{"compound": "monoclinic KNaH2O2", "space_group": "Pm, monoclinic", "method": "SevenNet-l3i5 (machine-learned potential)", "unit cell volume (6 atoms) [Å³]": 87.54, "volume per atom [Å³]": 14.59}
{"compound": "tetragonal AgPd5P", "space_group": "P4/mmm, tetragonal", "method": "r2SCAN", "cell volume (7 atoms) [Å³]": 106.9, "volume per atom [Å³]": 15.27}
{"compound": "orthorhombic Nb2HfC", "space_group": "Cmmm, orthorhombic", "method": "PBEsol", "unit cell volume [Å³]": 125.5, "number of atoms in the cell": 8, "volume per atom [Å³]": 15.69}
{"compound": "RaSrSb", "space_group": "Pnma", "method": "r²SCAN+rVV10", "cell volume (Z = 4) [Å³]": 499.8}